DFT results

Within DFT-PBEsol, KHBr2 in I4/mcm is found to have a unit cell volume (16 atoms) of 434.2 Å³. Within DFT-PBEsol, CrNb3Zr2N6 in P3m1 is found to have a unit cell volume of 126.6 Å³, a number of atoms in the cell of 12 and a volume per atom of 10.55 Å³. magnesium scandium selenide spinel was studied in DFT (r2SCAN), where its unit cell volume (Z = 8) equals 1396 Å³. Within PBE+D3(BJ), MgSrSi in P-6m2 is found to have a unit cell volume (Z = 1) of 80.28 Å³. Within DFT (r2SCAN), GaSrLi3Se4 in Pca2_1 is found to have a unit cell volume of 1765 Å³ and a number of formula units Z of 8. Within r2SCAN+U, MnLaSrSbO6 in Pc is found to have a unit cell volume (Z = 2) of 265.4 Å³ and a volume per atom of 13.27 Å³. Within DFT (r2SCAN), Ag2CaLi2P2 in R-3m is found to have a unit cell volume (hexagonal axes) of 367.0 Å³, a number of formula units Z of 3 and a volume per atom of 17.48 Å³. ZnSn4Te5 in I4/mmm was studied in DFT (r2SCAN), where its unit cell volume (20 atoms) equals 616.3 Å³. Within DFT (r2SCAN), ThCr2Si2-type Ir2YSi2 is found to have a unit cell volume (10 atoms) of 163.9 Å³. SrMoO3 in C2/c was studied in DFT (r2SCAN), where its unit cell volume (60 atoms) equals 770.4 Å³. BiScO3 (bismuth scandium oxide) in R3c was studied in CHGNet 0.3.0 (machine-learned potential), where its unit cell volume (hexagonal axes) equals 421.3 Å³ and its number of atoms in the cell equals 30. Cd3TlCsTe4 in Ima2 was studied in r2SCAN+rVV10, where its unit cell volume equals 1296 Å³ and its number of atoms in the cell equals 36. Within PBE+U, TiFe2Y4O10 in I4/mmm is found to have a unit cell volume of 413.4 Å³ and a number of formula units Z of 2. PrSF in P4/nmm was studied in DFT (r2SCAN), where its unit cell volume (Z = 2) equals 110.6 Å³ and its volume per atom equals 18.44 Å³. NiTe2 (nickel ditelluride) in Pa-3 was studied in DFT (r2SCAN), where its unit cell volume (12 atoms) equals 261.2 Å³. Within DFT (r2SCAN), Sr3SeTe2 in Immm is found to have a unit cell volume (12 atoms) of 425.5 Å³. Within DFT-PBEsol, MoLaO4 in C2/c is found to have a unit cell volume (Z = 4) of 320.3 Å³. Sc2SeS2 in Fddd was studied in r2SCAN+rVV10, where its unit cell volume (80 atoms) equals 1761 Å³. Within DFT-PBEsol, AlGa3BSb5 in Imm2 is found to have a unit cell volume (20 atoms) of 528.1 Å³. rock-salt lutetium monotelluride was studied in r2SCAN+rVV10, where its unit cell volume equals 215.0 Å³, its number of atoms in the cell equals 8 and its volume per atom equals 26.87 Å³. NaLaTi2O6 (sodium lanthanum titanate) in Amm2 was studied in SevenNet-0 (machine-learned potential), where its unit cell volume (Z = 2) equals 240.4 Å³ and its volume per atom equals 12.02 Å³. Within BEEF-vdW, Ta2WVC4 in Amm2 is found to have a unit cell volume (Z = 2) of 173.6 Å³ and a volume per atom of 10.85 Å³. Within r2SCAN+rVV10, TlSbP2S6 in P2_1 is found to have a unit cell volume of 484.8 Å³, a number of atoms in the cell of 20 and a volume per atom of 24.24 Å³. Within DFT (LDA), NbAs (niobium monoarsenide) in I4_1md is found to have a unit cell volume of 134.7 Å³, a number of formula units Z of 4 and a volume per atom of 16.84 Å³.